First-principles data

- LiC<sub>12</sub> (lithium carbide) [P6/mmm]: r2SCAN+rVV10 ρλ figure of merit along the worst transport axis 52.5 ×10⁻¹⁶ Ω m²
- BaNi<sub>6</sub>P<sub>2</sub> (barium nickel phosphide) [P4/mmm]: r²SCAN ρλ figure of merit along the worst transport axis 42.4 ×10⁻¹⁶ Ω m², transport spin polarisation 54 %
- Sr<sub>3</sub>TaO<sub>6</sub> (strontium tantalum oxide) [P2<sub>1</sub>/c]: r²SCAN ρλ figure of merit along the worst transport axis 199 ×10⁻¹⁶ Ω m², transport spin polarisation -100 %
- V-Mo compound VMo<sub>2</sub> [Cmcm]: r²SCAN ρλ figure of merit along the worst transport axis 9.19 ×10⁻¹⁶ Ω m²
- Mn-Pt-Cu compound Mn<sub>2</sub>Pt<sub>3</sub>Cu [Pmmm]: r²SCAN ρλ figure of merit along the worst transport axis 19.8 ×10⁻¹⁶ Ω m²
- Hf-Ni-Ag-Al compound Hf<sub>2</sub>Ni<sub>3</sub>AgAl<sub>2</sub> [P3m1]: r²SCAN ρλ figure of merit along the worst transport axis 152 ×10⁻¹⁶ Ω m²
- Pd-Au-Bi compound PdAuBi<sub>4</sub> [P2<sub>1</sub>/c]: r2SCAN+rVV10 ρλ figure of merit along the worst transport axis 16.9 ×10⁻¹⁶ Ω m²
- Y-Co compound Y<sub>5</sub>Co [C2/m]: r²SCAN ρλ figure of merit along the worst transport axis 96.1 ×10⁻¹⁶ Ω m²
- Pt<sub>5</sub>InP (platinum indium phosphide) [P4/mmm]: r²SCAN ρλ figure of merit along the worst transport axis 34.2 ×10⁻¹⁶ Ω m²
- Co-Ni-Ga compound CoNiGa<sub>3</sub> [P2/m]: r²SCAN ρλ figure of merit along the worst transport axis 18.7 ×10⁻¹⁶ Ω m², transport spin polarisation 22 %
- La6Bi2TeSe3 [C2/m]: r2SCAN+rVV10 ρλ figure of merit along the worst transport axis 31.9 ×10⁻¹⁶ Ω m²
- Pt-Au-Zn compound PtAu<sub>2</sub>Zn<sub>6</sub> [Fmmm]: r²SCAN ρλ figure of merit along the worst transport axis 14.5 ×10⁻¹⁶ Ω m²
- Mg-Rh-In compound Mg<sub>2</sub>Rh<sub>3</sub>In [Cmmm]: r²SCAN ρλ figure of merit along the worst transport axis 11.7 ×10⁻¹⁶ Ω m²
- Sr-Al-Sn compound SrAlSn<sub>2</sub> [P2<sub>1</sub>/m]: r²SCAN ρλ figure of merit along the worst transport axis 153 ×10⁻¹⁶ Ω m²
- Rb<sub>9</sub>Au<sub>3</sub>O<sub>2</sub> (rubidium gold oxide) [P-3m1]: r²SCAN ρλ figure of merit along the worst transport axis 70.9 ×10⁻¹⁶ Ω m²
- Mn-Pt-Ga compound MnPt<sub>6</sub>Ga [P4/mmm]: r²SCAN ρλ figure of merit along the worst transport axis 8.55 ×10⁻¹⁶ Ω m², transport spin polarisation 11 %